Crystal, Space group, Theory, Drude plasma energy ħΩ_p [eV], Square root of the mean-square Fermi velocity [×10⁵ m/s], ρλ [×10⁻¹⁶ Ω m²], Lowest free-carrier plasma energy [eV], "ω_p,max [eV]", ρλ along the most favorable axis [×10⁻¹⁶ Ω m²]
As3Pd5Sr2, "Ibam, #72", r²SCAN, 2.40, 2.71, 25.1, 1.75, 3.03, 16.7